With r²SCAN+rVV10, we obtain for Rb2AgBrCl3 [Amm2] a conventional cell volume (14 atoms) of 466.6 Å³.

With r2SCAN meta-GGA, we obtain for Rb2CuTaTe4 [Fddd, No. 70] a conventional cell volume of 2417 Å³ and a number of atoms in the cell of 64.

With r2SCAN meta-GGA, we obtain for Ni5SnAs2 [Cmcm, No. 63] a conventional cell volume (32 atoms) of 416.3 Å³ and a volume per atom of 13.01 Å³.

With r²SCAN+rVV10, we obtain for WBe2C2 [P63/mmc, No. 194] a conventional cell volume (Z = 4) of 161.4 Å³.

With HSEsol, we obtain for NaSc(SeO3)2 [Pnma, No. 62] a conventional cell volume of 559.6 Å³ and a number of formula units Z of 4.

With BLYP, we obtain for K3SbS4 [Cmc21] a conventional cell volume (Z = 4) of 1053 Å³.

With PET-OMat-S+D3(BJ) (machine-learned potential), we obtain for GeCrTe3 [R-3, No. 148] a conventional cell volume (hexagonal axes) of 793.0 Å³ and a number of atoms in the cell of 30.

With r2SCAN meta-GGA, we obtain for CuInAl4S8 [F-43m] a conventional cell volume (56 atoms) of 1033 Å³.

With DFT (PBEsol), we obtain for Pb3CdTe4 [C2/m, No. 12] a conventional cell volume of 508.2 Å³ and a number of atoms in the cell of 16.

With PBE+D3(BJ), we obtain for NbWS2Se2 [Pm, No. 6] a conventional cell volume of 231.4 Å³ and a number of formula units Z of 2.

With r2SCAN meta-GGA, we obtain for Pb2Hg2SeS3 [P3m1, No. 156] a conventional cell volume of 443.6 Å³ and a number of formula units Z of 2.

With r²SCAN+rVV10, we obtain for ordered Mg0.5Zn0.5Hf2 [P4/mmm, No. 123] a conventional cell volume of 124.7 Å³ and a number of atoms in the cell of 6.

Calculations on Pd2SnSb [Amm2, No. 38] with DFT (PBEsol) yield a conventional cell volume (8 atoms) of 150.9 Å³.

With DFT (PBEsol), we obtain for Sc3HfN4 [Pm-3m, No. 221] a conventional cell volume of 89.12 Å³ and a number of atoms in the cell of 8.

With SOGGA11, we obtain for Mg7Sn [Fm-3m, No. 225] a conventional cell volume of 780.2 Å³ and a number of formula units Z of 4.

With DFT (PBE), we obtain for La2ScAlO6 [P-6m2, No. 187] a conventional cell volume of 146.5 Å³ and a number of atoms in the cell of 10.